First-principles data

r²SCAN run on Be1 Ge2 Ni2 in #164 finished: volume of the conventional unit cell (Z = 1) = 62.10 Å³, volume per atom = 12.42 Å³
r²SCAN run on Be3 Ni1 O1 in #115 finished: unit cell volume = 629.6 Å³, number of formula units Z = 16
r2SCAN+U run on CsMnGa2(PO4)3·2H2O in C2/c finished: unit cell volume (100 atoms) = 1182 Å³
r2SCAN+rVV10 run on Hf1 S2 Se2 V1 in #12 finished: unit cell volume (12 atoms) = 256.8 Å³
r²SCAN run on F8 Pb1 Zr1 in #7 finished: unit-cell volume = 246.2 Å³, number of formula units Z = 2, volume per atom = 12.31 Å³
HSE12s+SOC run on Ba4Mg2BiAsSb2 in Pm finished: unit-cell volume = 371.6 Å³, number of formula units Z = 1, volume per atom = 37.16 Å³
PET-OMat-S (machine-learned potential) run on CuAl2 (copper dialuminide) in #139 finished: unit cell volume (Z = 2) = 87.01 Å³
r2SCAN+rVV10 run on Br2 Cl3 Cs3 Rb2 in #123 finished: cell volume = 340.2 Å³, number of formula units Z = 1
r²SCAN run on Ir1 La1 Si3 in #107 finished: volume of the conventional unit cell = 181.5 Å³, number of atoms in the cell = 10
r2SCAN+rVV10 run on BaPdS2 in Cmcm finished: volume of the unit cell (16 atoms) = 405.3 Å³
PBEsol run on As3 Ge2 Sb1 Zn2 in #5 finished: unit-cell volume = 380.6 Å³, number of atoms in the cell = 16
MACE-MPA-0 (machine-learned potential) run on Ni4AgAuSn8 in C2/m finished: volume of the conventional unit cell (Z = 2) = 575.1 Å³
r2SCAN+rVV10 run on Pd1 Pt1 Te2 in #160 finished: unit cell volume (hexagonal axes, 12 atoms) = 275.1 Å³, volume per atom = 22.93 Å³
r²SCAN run on Nb2VN3 in P-62m finished: unit-cell volume (6 atoms) = 65.28 Å³, volume per atom = 10.88 Å³
r²SCAN run on NiAs-type CrSb in P63/mmc finished: unit cell volume (4 atoms) = 83.52 Å³
r²SCAN run on Zr4MoN4 in I4/m finished: unit cell volume (18 atoms) = 229.5 Å³